Compound	Symmetry	Theory	Result
scheelite-type WPbO₄	-	DFT-PBEsol	unit cell volume 355.6 Å³; number of formula units Z 4
Ir₄Ba₃Si₄	I4̄3m, no. 217	DFT-PBEsol	cell volume (Z = 2) 449.9 Å³
Sr3CaPd	C2/m	DFT-r2SCAN	volume of the unit cell (20 atoms) 866.0 Å³
Ru₂LaSrGe₂	P4mm, no. 99	MS0	cell volume (6 atoms) 135.5 Å³
CuPt₂Co	C2/m, no. 12	MACE-MPA-0 (machine-learned potential)	cell volume V (Z = 2) 111.2 Å³
CdZn₃Ca₄	Fmmm, no. 69	DFT-r2SCAN	cell volume V 809.3 Å³; number of formula units Z 4
ZrYO₃	C2, no. 5	DFT-r2SCAN	unit cell volume 1106 Å³; number of atoms in the cell 80
MnSn3Te4	Pm-3m	r²SCAN+rVV10	conventional cell volume (8 atoms) 239.4 Å³